SrPt3Al2 (P6/mmm); r2SCAN meta-GGA; permittivity at 633 nm (ε1): -10; permittivity at 633 nm (ε2): 11
(100) Sc3CoIn2 surface (P4/mmm), a half-occupied layer of Sc termination above CoIn2; r2SCAN meta-GGA; surface energy: 1.6 J/m²
Rb2ReOCl5 (I4mm); r2SCAN+rVV10 shifted to the HSE06 gap; computed onset above band gap: 1.81 eV; onset of direct absorption at 10 per μm: 4.24 eV; direct absorption at 589 nm: 0.00 per μm; efficiency of an ideal solar cell 0.5 μm thick by direct absorption: 4.1 %
Ta3W4 (I4/mmm); r2SCAN meta-GGA; net moment: 0.0 μB per atom
Tl2AgSnTe4 (C2); r2SCAN+rVV10; states at Fermi level with spin-orbit coupling: 0.34 per eV per atom
realgar (tetraarsenic tetrasulfide); HSE06 hybrid DFT; computed band gap: 2.5 eV [lab value: band gap = 2.4 eV (α-realgar)]
zinc blende SiGe (F-43m), vacant silicon site adjacent to silicon-site antimony, atomically ordered alloy; r2SCAN meta-GGA (remark: Sb_Si–v_Si(-1) can rearrange into a lower defect; Sb_Si–v_Si can rearrange into a lower defect); binding energy (positive if they attract) (Sb_Si(+1) + v_Si(-2) → Sb_Si–v_Si(-1)): 0.83 eV
YRhGa (Pnma); r2SCAN meta-GGA; computed band gap: 0.0 eV